Calculated properties

Within r²SCAN+D3(BJ), PF$_{3}$ (Ama2, No. 40) is found to have an electron effective mass of 2.02 mₑ.
Within GFN1-xTB (tight binding), B$_{6}$NP$_{5}$ (Pmm2, No. 25) is found to have an electron effective mass of 0.97 mₑ.
MgFe$_{3}$(PO$_{4}$)$_{3}$ (P1, No. 1) was studied in r²SCAN+U, where its electron effective mass equals 36.00 mₑ.
GaAlSb2 (Pmc21) was studied in HSE (remark: doubtful), where its electron effective mass equals 0.15 mₑ.
Ag$_{2}$O (Cmcm, No. 63) was studied in r²SCAN, where its electron effective mass equals 1.00 mₑ. In experiments on Ag2O (Pn-3m), the electron mass is 0.7 m_e.
Within r²SCAN, Ag$_{2}$HgSiSTe$_{3}$ (Cm, No. 8) is found to have an electron effective mass of 0.14 mₑ.
Mn$_{3}$O$_{4}$F$_{2}$ (Cm, No. 8) was studied in r²SCAN+U, where its electron effective mass equals 4.80 mₑ.
Within DFT-LDA, InHSe (P-1) is found to have an electron effective mass of 0.21 mₑ.
Ba$_{2}$ScOsO$_{6}$ (Fm$\bar{3}$m, No. 225) was studied in r²SCAN, where its electron effective mass equals 0.72 mₑ.
K$_{2}$InMoF$_{6}$ (Pmmn, No. 59) was studied in r²SCAN+U, where its electron effective mass equals 1.40 mₑ.
In$_{2}$HfBr$_{2}$I$_{4}$ (C2/m, No. 12) was studied in HSE (remark: doubtful), where its electron effective mass equals 1.06 mₑ.
PtGeS (Pca21) was studied in r²SCAN, where its electron effective mass equals 0.27 mₑ.